Simulation summary

Formula & Symmetry & Theory & Remark & Result \\
\hline
Pm3BiO6 & Ia-3 & r2SCAN meta-GGA & - & cell volume V 1346 Å³; number of atoms in the cell 80 \\
RhLa$_{2}$Se & R$\bar{3}$m & r2SCAN+rVV10 & - & cell volume V (hexagonal axes) 328.3 Å³; number of formula units Z 3 \\
AsBr3Mg3 & Pm & PET-OMAD-S+D3(BJ) (machine-learned potential) & doubtful: it relaxed to a cell whose proportions differ from the given one's by over 8% & cell volume V 196.6 Å³; number of atoms in the cell 7 \\
orthorhombic indium monosulfide & - & r2SCAN meta-GGA & doubtful: it relaxed to a cell whose proportions differ from the given one's by over 8% & cell volume V 198.8 Å³; number of formula units Z 4 \\
LaGeSbO6 & P312 & r2SCAN meta-GGA & - & cell volume V (9 atoms) 119.4 Å³ \\
orthorhombic dicalcium silicide & - & r2SCAN meta-GGA & - & cell volume V 330.5 Å³; number of atoms in the cell 12 \\
Ge$_{3}$P$_{4}$ & Fd$\bar{3}$m & HISS & - & cell volume V (56 atoms) 1046 Å³; volume per atom 18.68 Å³ \\
Bi$_{5}$La$_{3}$O$_{8}$Te$_{4}$ & P4mm & r2SCAN+D4 & - & cell volume V 416.6 Å³; number of atoms in the cell 20 \\
V$_{2}$NaO$_{4}$ & C2/c & r2SCAN+U & - & cell volume V 330.4 Å³; number of atoms in the cell 28 \\
GaNi$_{2}$Ti$_{2}$ & Cmmm & SevenNet-l3i5 (machine-learned potential) & doubtful: it relaxed to a cell whose proportions differ from the given one's by over 8% & cell volume V 135.1 Å³; number of formula units Z 2 \\
Mo$_{6}$AgBr$_{13}$ & P$\bar{1}$ & r2SCAN+U+rVV10 & - & cell volume V 1083 Å³; number of atoms in the cell 40 \\
AlPdNb & I4mm & r2SCAN meta-GGA & - & cell volume V (Z = 2) 92.94 Å³ \\
LaAlO3 & Cmcm & r2SCAN meta-GGA & - & cell volume V 272.6 Å³; number of atoms in the cell 20; volume per atom 13.63 Å³ \\
ZnMoF6 & P-31c & r2SCAN+U & - & cell volume V (Z = 2) 205.4 Å³ \\
3R-cuprous aluminate & - & DFT (PBEsol) & - & cell volume V (hexagonal axes) 118.9 Å³; number of formula units Z 3; volume per atom 9.905 Å³ \\
manganese(II) oxide & Cmc2$_{1}$ & SevenNet-l3i5 (machine-learned potential) & doubtful: it relaxed to a cell whose proportions differ from the given one's by over 8% & cell volume V (Z = 4) 112.7 Å³ \\